DFT results

When the (110) facet of CaSeO4 (space group #64) (outermost layer O, subsurface O and CaSe) is calculated with r²SCAN, the outer atoms move out from slab middle (O) is 0.03 Å.
When the (001) facet of Be(H2PO2)2 (space group #92) (outermost layer H, subsurface P) is calculated with r2SCAN+rVV10, the outer atoms move out from slab middle (H) is -0.59 Å.